Simulation summary

r2SCAN and r2SCAN+rVV10 run on Al₄BaSe₇ (space group Pc) (remark: signs depend on the cell's orientation) finished: ions' part of the Pockels coefficient (r33) = -1.88 pm/V, ions' part of the Pockels coefficient (r53) = -1.32 pm/V, ions' part of the Pockels coefficient (r13) = 0.94 pm/V, ions' part of the Pockels coefficient (r42) = 0.71 pm/V, ions' part of the Pockels coefficient (r51) = 0.73 pm/V, ions' part of the Pockels coefficient (r23) = 0.53 pm/V
r²SCAN run on SnBaTeO₆ (space group P312) (remark: signs depend on the cell's orientation) finished: ions' part of the Pockels coefficient (r41) = 0.20 pm/V, ions' part of the Pockels coefficient (r22) = 0.25 pm/V
r²SCAN run on AlInCu₂Se₂S₂ (space group C2) (remark: signs depend on the cell's orientation) finished: ions' part of the Pockels coefficient (r32) = -1.13 pm/V, ions' part of the Pockels coefficient (r43) = -0.99 pm/V, ions' part of the Pockels coefficient (r41) = 0.10 pm/V, ions' part of the Pockels coefficient (r63) = 0.16 pm/V, ions' part of the Pockels coefficient (r52) = 0.15 pm/V, ions' part of the Pockels coefficient (r61) = 1.26 pm/V
r²SCAN run on SrLaAlO4 (space group I4mm) (remark: signs depend on the cell's orientation) finished: ions' part of the Pockels coefficient (r33) = -3.44 pm/V, ions' part of the Pockels coefficient (r13) = 0.70 pm/V, ions' part of the Pockels coefficient (r51) = 0.54 pm/V